First-principles data

At the HSE06+D3(BJ) level, tungsten thiotetrachloride (WSCl$_4$) (P$\bar{1}$, #2) shows a volume of the conventional unit cell of 301.3 Å³ and a number of atoms in the cell of 12.
At the vdW-DF2 level, lithium thiogallate (LiGaS$_2$) (Pna2$_1$, #33) shows a conventional cell volume of 342.2 Å³, a number of atoms in the cell of 16 and a volume per atom of 21.39 Å³.
According to DFT-LDA, HgSnF$_6$ (R$\bar{3}$, #148) has a unit cell volume (hexagonal axes) of 332.5 Å³, a number of atoms in the cell of 24 and a volume per atom of 13.86 Å³.
According to PET-OMat-S (machine-learned potential), LaVZn$_2$ (P4/mmm, #123) (remark: not the ground state) has a conventional cell volume (Z = 1) of 79.75 Å³.
According to DFT (PBEsol), Zn$_2$PI (P3m1, #156) has a conventional cell volume of 100.5 Å³ and a number of formula units Z of 1.
At the r2SCAN meta-GGA level, LiMnFeO$_3$ (C222$_1$, #20) shows a cell volume V of 276.0 Å³, a number of atoms in the cell of 24 and a volume per atom of 11.50 Å³.
According to DFT (PBE), La$_2$MgNiO$_6$ (R$\bar{3}$, #148) has a unit-cell volume (hexagonal axes, 30 atoms) of 351.9 Å³.
According to PET-OMAD-S (machine-learned potential), GaAlP2 (P3m1) has a unit cell volume of 162.4 Å³ and a number of formula units Z of 2.